DD-RSH-CAM gives interstitial H in SrGa2O4 in P21/c a transition level above valence band (+1/-1) of 5.70 eV and a transition level below conduction band (+1/-1) of 1.24 eV.
HSEsol gives Ga3AlSiO8 in Cm (remark: doubtful: it includes the strain energy of another functional's geometry) an energy of mixing from Al4SiO8 and Ga4SiO8 in the C2/m structure of -4.260 meV/atom.
DFT-r2SCAN gives Al2Pd4MgLa in R-3m a shear modulus of 33.6 GPa, a Young's modulus of 91.1 GPa, a Poisson ratio of 0.36, a density of 7.45 g/cm³, a hydrostatic bulk modulus of 106 GPa and a universal anisotropy index of 0.32.
DFT-r2SCAN predicts that Os3CoY2 in R-3m has a states at Fermi level with spin-orbit coupling of 0.66 per eV per atom and a cohesive energy with spin-orbit coupling of 6.32 eV/atom.
r²SCAN+U predicts that MnZnSiO5 in P-1 has an elastic constant (C24) of 19.1 GPa, an elastic constant (C25) of 9.8 GPa, an elastic constant (C26) of -42.2 GPa, an elastic constant (C34) of -8.1 GPa, an elastic constant (C35) of -17.2 GPa and an elastic constant (C36) of -7.4 GPa.
r²SCAN+rVV10 and r²SCAN predicts that ZnInAlTe4 in I-4 has an elastic constant (C11) of 50.2 GPa, an elastic constant (C12) of 22.5 GPa, an elastic constant (C13) of 27.6 GPa, an elastic constant (C33) of 49.5 GPa, an elastic constant (C44) of 27.8 GPa and an elastic constant (C66) of 24.3 GPa.
DFT-r2SCAN predicts that Ga2Ir2CoMnV2 in P-4m2 has an absorption of a small sphere in water (400 to 700 nm) of 9.5 μm²/μm³ and an absorption of a small sphere in water (700 to 1350 nm) of 5.3 μm²/μm³.
r²SCAN+rVV10 gives TbTmH2Br4 in P-6m2 a formation energy of -1.76 eV per atom.
BEEF-vdW predicts that UCs2O2I4 in C2/m has a shear modulus (Hill average) of 2.15 GPa, a Young's modulus (Hill average) of 5.94 GPa, a Poisson's ratio (Hill average) of 0.385, a longitudinal speed of sound in a polycrystal of 1.604 km/s and a transverse speed of sound in a polycrystal of 0.695 km/s.
DFT-r2SCAN gives TiSc2N3 in P-3m1 a volume of 10.6 Å³ per atom.
DFT-r2SCAN predicts that Mn2WB4 in Immm (remark: with spin-orbit coupling) has an energy above competing phases of 43 meV/atom.
optB86b-vdW predicts that TiCr2 in Fd-3m has a density of states within about 0.4 eV of the Fermi level of 0.698 states/eV per atom.
DFT-r2SCAN predicts that PdCaBa2O6 in Fm-3m has a nearest neighbours (Pd–O) of 1.94 Å, a nearest neighbours (Ca–O) of 2.24 Å and a nearest neighbours (Ba–O) of 2.96 Å.
r²SCAN+U predicts that Ni2Sr3O6 in R-3c (remark: without LO-TO splitting) has a highest zone-center phonon frequency of 599 cm⁻¹.
DFT-r2SCAN gives cubic MgO2 (110) (O termination above Mg2O2) an outer atoms move out from slab middle (O) of -0.28 Å.
r²SCAN and HSE06 gives Fe2Sr2OS2F2 in I4/mmm an electronic permittivity of 4.34, an ionic permittivity of 11.8, a refractive index of 2.08, a birefringence of 0.242, a reflectance below the gap of 0.123 and an electronic polarisability of 18.3 Å³ per formula unit.
DFT-r2SCAN predicts that CdNa4Si2Se6 in C2 has an electrons per atom (filled shells, Cd 4d) of 10, a band centre from the valence band top (filled shells, Cd 4d) of -7.77 eV, an electrons per atom (filled shells, Si 3p) of 2.4, an electrons per atom (filled shells, Se 4p) of 4.9 and a band centre from the valence band top (filled shells, Se 4p) of -1.74 eV.
r²SCAN with hybrid band edges predicts that the amorphous Ga0.8Zn0.2O1.4/gallium nitride interface (remark: a learned potential made the glass; this method failed a lab check: barrier for electrons) has an electron barrier of 0.16 eV.
DFT-r2SCAN predicts that SrAlSi in I41md has a states at the Fermi level of 0.41 per eV per atom.
DFT-HSE06 predicts that Cs2SrSnBr6 in P4/mmm has a calculated band gap of 1.72 eV.
DFT-HSE06 predicts that PdMnSr2O6 in R-3m has a sizes of the largest moments within atomic spheres (Mn) of 2.61 μB.
r²SCAN with HSE06 band edges gives Al vacancy in MgAl2S4 in Pnma (site 4a at 0 0 0) a zero phonon line (electron capture at charge -2) of 1.80 eV, a relaxation energy (electron capture at charge -2) of 0.49 eV, a mean phonon energy (electron capture at charge -2) of 43 meV, a lower bound on the Huang Rhys factor (electron capture at charge -2) of 11.4, a classical barrier to nonradiative capture (electron capture at charge -2) of 0.87 eV and an emission peak if radiative (electron capture at charge -2) of 1.31 eV.
DFT-r2SCAN predicts that a random substitutional alloy of Hf2Ge0.5Ni0.5 in I4/mcm has a volume of 18.6 Å³ per atom.
r²SCAN with HSE06 band edges predicts that a N_{Zn} center in ZnCa2N2 in I4/mmm (in the growth environment that most promotes this defect) (remark: further charges may be stable) has a formation energy with Fermi level at valence band top (charge +3) of 0.46 eV, a formation energy with Fermi level at valence band top (charge +2) of 0.88 eV and a formation energy with Fermi level at valence band top (charge +1) of 1.16 eV.